First-principles data

Au3InAl in P21/m by r2SCAN → ε_2 at 3 eV excluding the intraband (Drude) term 6.7, ε_2 at 5 eV excluding the intraband (Drude) term 3.8
Zr4GaGe7 in I-4m2 by r2SCAN → ε_2 at 3 eV excluding the intraband (Drude) term 22, ε_2 at 5 eV excluding the intraband (Drude) term 13
CsNaAu in I4/mmm by r2SCAN → ε_2 at 0.5 eV excluding the intraband (Drude) term 28, ε_2 at 0.75 eV excluding the intraband (Drude) term 27, ε_2 at 1 eV excluding the intraband (Drude) term 13, ε_2 at 1.25 eV excluding the intraband (Drude) term 12, ε_2 at 1.5 eV excluding the intraband (Drude) term 10, ε_2 at 2 eV excluding the intraband (Drude) term 1.4
Ba2NiSn6 in P-3m1, no. 164 by r2SCAN → ε_2 at 0.5 eV excluding the intraband (Drude) term 45, ε_2 at 0.75 eV excluding the intraband (Drude) term 36, ε_2 at 1 eV excluding the intraband (Drude) term 37, ε_2 at 1.25 eV excluding the intraband (Drude) term 33, ε_2 at 1.5 eV excluding the intraband (Drude) term 26, ε_2 at 2 eV excluding the intraband (Drude) term 20
Y3Au8Al3 in C2/m, no. 12 by r2SCAN → ε_2 at 0.5 eV excluding the intraband (Drude) term 96, ε_2 at 0.75 eV excluding the intraband (Drude) term 60, ε_2 at 1 eV excluding the intraband (Drude) term 45, ε_2 at 1.25 eV excluding the intraband (Drude) term 36, ε_2 at 1.5 eV excluding the intraband (Drude) term 26, ε_2 at 2 eV excluding the intraband (Drude) term 13
YPdPtSn in F-43m, no. 216 by r2SCAN → ε_2 at 3 eV excluding the intraband (Drude) term 6.4, ε_2 at 5 eV excluding the intraband (Drude) term 11
YPtAg in P-1, no. 2 by r2SCAN → ε_2 at 0.5 eV excluding the intraband (Drude) term 50, ε_2 at 0.75 eV excluding the intraband (Drude) term 35, ε_2 at 1 eV excluding the intraband (Drude) term 30, ε_2 at 1.25 eV excluding the intraband (Drude) term 25, ε_2 at 1.5 eV excluding the intraband (Drude) term 18, ε_2 at 2 eV excluding the intraband (Drude) term 12
LiCu6Al6 in Immm, no. 71 by r2SCAN → ε_2 at 3 eV excluding the intraband (Drude) term 17, ε_2 at 5 eV excluding the intraband (Drude) term 5.4
Ba2Pd4BiSb3 in P-4m2 by r²SCAN+rVV10 → ε_2 at 3 eV excluding the intraband (Drude) term 8.4, ε_2 at 5 eV excluding the intraband (Drude) term 7.9
Sc6Rh5Pd in Immm, no. 71 by r2SCAN → ε_2 at 3 eV excluding the intraband (Drude) term 6.1, ε_2 at 5 eV excluding the intraband (Drude) term 13
Ti2FeCoPt2Al2 in P-4m2, no. 115 by r2SCAN → ε_2 at 0.5 eV excluding the intraband (Drude) term 22, ε_2 at 0.75 eV excluding the intraband (Drude) term 20, ε_2 at 1 eV excluding the intraband (Drude) term 21, ε_2 at 1.25 eV excluding the intraband (Drude) term 19, ε_2 at 1.5 eV excluding the intraband (Drude) term 19, ε_2 at 2 eV excluding the intraband (Drude) term 17
Pd14GaSn in P4/mmm, no. 123 by r2SCAN → ε_2 at 3 eV excluding the intraband (Drude) term 11, ε_2 at 5 eV excluding the intraband (Drude) term 5.4
ErPdAl in Pnma, no. 62 by r2SCAN → ε_2 at 3 eV excluding the intraband (Drude) term 8.6, ε_2 at 5 eV excluding the intraband (Drude) term 6.9
Zr2Rh5In in Pbam, no. 55 by r2SCAN → ε_2 at 0.5 eV excluding the intraband (Drude) term 56, ε_2 at 0.75 eV excluding the intraband (Drude) term 34, ε_2 at 1 eV excluding the intraband (Drude) term 25, ε_2 at 1.25 eV excluding the intraband (Drude) term 18, ε_2 at 1.5 eV excluding the intraband (Drude) term 21, ε_2 at 2 eV excluding the intraband (Drude) term 29
Ca6Pt2Au in Immm, no. 71 by r2SCAN → ε_2 at 3 eV excluding the intraband (Drude) term 2.8, ε_2 at 5 eV excluding the intraband (Drude) term 4.1
K2IrBr6 in Fm-3m by r²SCAN+rVV10 → ε_2 at 0.5 eV excluding the intraband (Drude) term 0.05, ε_2 at 0.75 eV excluding the intraband (Drude) term 0.05, ε_2 at 1 eV excluding the intraband (Drude) term 0.20, ε_2 at 1.25 eV excluding the intraband (Drude) term 0.22, ε_2 at 1.5 eV excluding the intraband (Drude) term 0.30, ε_2 at 2 eV excluding the intraband (Drude) term 0.19
MgHfRh2 in P4/mmm, no. 123 by r2SCAN → ε_2 at 3 eV excluding the intraband (Drude) term 9.2, ε_2 at 5 eV excluding the intraband (Drude) term 13
MnAuSn2 in P-3m1 by r2SCAN → ε_2 at 3 eV excluding the intraband (Drude) term 10, ε_2 at 5 eV excluding the intraband (Drude) term 5.0
La2Ag2Sn3 in Cmcm, no. 63 by r2SCAN → ε_2 at 3 eV excluding the intraband (Drude) term 15, ε_2 at 5 eV excluding the intraband (Drude) term 6.8
YHfAl in P4/nmm, no. 129 by r2SCAN → ε_2 at 0.5 eV excluding the intraband (Drude) term 61, ε_2 at 0.75 eV excluding the intraband (Drude) term 30, ε_2 at 1 eV excluding the intraband (Drude) term 32, ε_2 at 1.25 eV excluding the intraband (Drude) term 31, ε_2 at 1.5 eV excluding the intraband (Drude) term 27, ε_2 at 2 eV excluding the intraband (Drude) term 14
Pd8Ga in I4/mmm by r2SCAN → ε_2 at 0.5 eV excluding the intraband (Drude) term 86, ε_2 at 0.75 eV excluding the intraband (Drude) term 58, ε_2 at 1 eV excluding the intraband (Drude) term 42, ε_2 at 1.25 eV excluding the intraband (Drude) term 32, ε_2 at 1.5 eV excluding the intraband (Drude) term 24, ε_2 at 2 eV excluding the intraband (Drude) term 16
CoZn4 in I4/mmm, no. 139 by r2SCAN → ε_2 at 3 eV excluding the intraband (Drude) term 17, ε_2 at 5 eV excluding the intraband (Drude) term 6.1
TaZn2 in P63/mmc by r2SCAN → ε_2 at 0.5 eV excluding the intraband (Drude) term 79, ε_2 at 0.75 eV excluding the intraband (Drude) term 45, ε_2 at 1 eV excluding the intraband (Drude) term 39, ε_2 at 1.25 eV excluding the intraband (Drude) term 38, ε_2 at 1.5 eV excluding the intraband (Drude) term 33, ε_2 at 2 eV excluding the intraband (Drude) term 19
Zr3N in R-3c, no. 167 by r2SCAN → ε_2 at 3 eV excluding the intraband (Drude) term 12, ε_2 at 5 eV excluding the intraband (Drude) term 7.2
Y2GaSi2 in C2/m by r2SCAN → ε_2 at 0.5 eV excluding the intraband (Drude) term 44, ε_2 at 0.75 eV excluding the intraband (Drude) term 38, ε_2 at 1 eV excluding the intraband (Drude) term 30, ε_2 at 1.25 eV excluding the intraband (Drude) term 25, ε_2 at 1.5 eV excluding the intraband (Drude) term 23, ε_2 at 2 eV excluding the intraband (Drude) term 18
Ba5In5Si in P-6m2, no. 187 by r2SCAN → ε_2 at 3 eV excluding the intraband (Drude) term 12, ε_2 at 5 eV excluding the intraband (Drude) term 4.4
InZrTe2 in P-3m1 by r²SCAN+rVV10 → ε_2 at 0.5 eV excluding the intraband (Drude) term 5.7, ε_2 at 0.75 eV excluding the intraband (Drude) term 4.8, ε_2 at 1 eV excluding the intraband (Drude) term 10, ε_2 at 1.25 eV excluding the intraband (Drude) term 15, ε_2 at 1.5 eV excluding the intraband (Drude) term 20, ε_2 at 2 eV excluding the intraband (Drude) term 9.4
YRuRhB2 in I-4m2 by r2SCAN → ε_2 at 0.5 eV excluding the intraband (Drude) term 105, ε_2 at 0.75 eV excluding the intraband (Drude) term 44, ε_2 at 1 eV excluding the intraband (Drude) term 22, ε_2 at 1.25 eV excluding the intraband (Drude) term 14, ε_2 at 1.5 eV excluding the intraband (Drude) term 17, ε_2 at 2 eV excluding the intraband (Drude) term 13
MgPd12Al3 in P4/mmm, no. 123 by r2SCAN → ε_2 at 3 eV excluding the intraband (Drude) term 12, ε_2 at 5 eV excluding the intraband (Drude) term 5.5
La5Bi4Sb in I4/m, no. 87 by r²SCAN+rVV10 → ε_2 at 3 eV excluding the intraband (Drude) term 11, ε_2 at 5 eV excluding the intraband (Drude) term 10
TiFe4Pt in F-43m, no. 216 by r2SCAN → ε_2 at 0.5 eV excluding the intraband (Drude) term 69, ε_2 at 0.75 eV excluding the intraband (Drude) term 60, ε_2 at 1 eV excluding the intraband (Drude) term 64, ε_2 at 1.25 eV excluding the intraband (Drude) term 39, ε_2 at 1.5 eV excluding the intraband (Drude) term 38, ε_2 at 2 eV excluding the intraband (Drude) term 29
Li2CdSb in Fm-3m, no. 225 by r2SCAN → ε_2 at 0.5 eV excluding the intraband (Drude) term 0.00, ε_2 at 0.75 eV excluding the intraband (Drude) term 0.00, ε_2 at 1 eV excluding the intraband (Drude) term 0.01, ε_2 at 1.25 eV excluding the intraband (Drude) term 1.2, ε_2 at 1.5 eV excluding the intraband (Drude) term 5.1, ε_2 at 2 eV excluding the intraband (Drude) term 16